Calculated properties

Within EAM (force field), TiCo6Al6 intermetallic in Immm, orthorhombic is found to have a unit cell volume of 380.0 Å³ and a number of formula units Z of 2.

Within PBE, the lead hafnium tin oxide Pb2HfSnO6 in P4/mmm, tetragonal is found to have a volume of the conventional unit cell of 144.0 Å³ and a number of atoms in the cell of 10.

Within PBEsol, the copper cobalt tin sulfide Cu2CoSnS4 in Fmm2, orthorhombic is found to have a unit cell volume of 595.9 Å³, a number of atoms in the cell of 32 and a volume per atom of 18.62 Å³.

Within MACE-MPA-0 (machine-learned potential), the lanthanum iron phosphide LaFe4P12 in Im-3, cubic is found to have a conventional cell volume (34 atoms) of 479.1 Å³.